Computed values

HISS run on GaZn2Ti3 in P4/mmm finished: volume = 15.3 Å³ per atom
r2SCAN meta-GGA run on Sc2InSe in R3m finished: energy of formation = -1.08 eV per atom
PET-OMat-S (machine-learned potential) run on CuCoNb2 in I4/mmm finished: energy of formation = 0.05 eV per atom
HSE06 hybrid DFT run on delta-SnAu, [11-20] axis strained uniaxially by -0.5% finished: density of states within about 0.2 eV of the Fermi level = 0.304 states/eV per atom, mean Fermi velocity = 12.61 10⁵ m/s
r2SCAN+rVV10 shifted to the HSE06 gap run on C8H8CuN6O4 in P2_1/c finished: calculated onset above band gap = 0.30 eV, onset of direct absorption at 10 per μm = 3.38 eV, direct absorption at 589 nm = 0.00 per μm, efficiency of an ideal solar cell 0.5 μm thick by direct absorption = 6.8 %
r2SCAN meta-GGA run on In2Cu2PdNiTi2 in P-4m2 finished: reflectance (450 nm) = 41 %, reflectance (550 nm) = 43 %, reflectance (633 nm) = 41 %, reflectance (650 nm) = 42 %
HSE06 + SOC run on Zn0.125Mg0.875S0.6875Te0.3125/ZnS0.3125Te0.6875 interface on ZnS0.25Te0.75(001) finished: electron barrier from the first layer into the second = -0.267 eV, hole barrier from the first layer into the second = -0.754 eV, calculated first layer's gap = 2.758 eV, calculated second layer's gap = 1.738 eV
DFT (PBEsol) run on In2Y7Se3 in C2/m, biaxial ε_∥ = +3%, (001) plane finished: volume = 26.9 Å³ per atom
DFT (PBEsol) run on Zn2SeTe in P3m1, P = 1 GPa (remark: without LO-TO splitting) finished: top optical phonon = 235 cm⁻¹
r2SCAN+U run on Am2FeSbO7 in Imma finished: energy above hull = 0.0 meV/atom, density = 9.12 g/cm³, formation energy with spin-orbit coupling = -2.540 eV/atom
r2SCAN meta-GGA run on CuRhNd(013) in Imma finished: surface energy = 1.30 J/m²
r2SCAN meta-GGA run on Sn2BaO5 in C2/m finished: volume = 14.1 Å³ per atom
r2SCAN+rVV10 run on CdIrBr6 in C2/m finished: energy above hull = 100 meV/atom, cohesive energy = 2.71 eV/atom, density = 5.02 g/cm³, formation energy with spin-orbit coupling = -0.497 eV/atom
r2SCAN+U run on olivine iron(III) phosphate(110), top layer O, then O, P, half a plane of O, Fe, half a plane of O, O, O and P, from the bulk band edges finished: surface ionization energy = 10.28 eV
r2SCAN+rVV10 run on Pm-3m Ti3AlN(110) on F-43m CuBr(110) finished: shortest distance across = 2.55 Å, interface dipole = -0.21 eV
Meep, on r2SCAN+U with the gap of HSE06 run on K5NaNi5P8O28 in P1 finished: wire-grid extinction ratio at 193 nm = 2.1 dB, wire-grid transmittance at 193 nm = 83 %
r2SCAN + SOC run on Ti2O9P2 in P-1, hole carriers (remark: The holes are so heavy that they may hop rather than move in bands, which the calculation assumes) finished: highest power factor over relaxation time (300 K) = 3.6 ×10¹⁰ W/(m K² s), highest power factor over relaxation time (600 K) = 3.4 ×10¹⁰ W/(m K² s), highest power factor over relaxation time (900 K) = 4.8 ×10¹⁰ W/(m K² s)
r2SCAN+rVV10 with HSE06 band edges run on C2/c Ta2O5(100) on Pbcm TlF(100) finished: valence offset (film less substrate) = -0.800 eV, conduction offset (film less substrate) = 0.392 eV
r2SCAN meta-GGA run on YMnSn2 in Pbam finished: mean Bader basin volume (Y) = 17.1 Å³, mean Bader basin volume (Mn) = 15.5 Å³, mean Bader basin volume (Sn) = 30.0 Å³
r2SCAN meta-GGA run on Nb2W3Mo4 in P-3m1, (11-20) surface, 8.9 Å film finished: surface energy = 3.08 J/m²
r2SCAN meta-GGA run on Ba2TiNbO6 in Fm-3m, (111) surface, ending in half a plane of Ti over BaO3 finished: work function = 3.03 eV
r2SCAN meta-GGA run on Cd2PdRhLi4 in P-4m2 finished: resistivity times mean free path along worst axis = 14.8 ×10⁻¹⁶ Ω m²
HSE06 + SOC run on Al2Te5 in C2/m, hole carriers finished: Seebeck coefficient at 300 K (doping 1e+18 per cm³) = 507 μV/K, Seebeck coefficient at 300 K (doping 1e+19 per cm³) = 312 μV/K, Seebeck coefficient at 300 K (doping 1e+20 per cm³) = 148 μV/K, Seebeck coefficient at 300 K (doping 1e+21 per cm³) = 56 μV/K
r2SCAN+rVV10 run on rubidium tetrathiomolybdate in Pnma finished: distance to the next valence band = 0.00 eV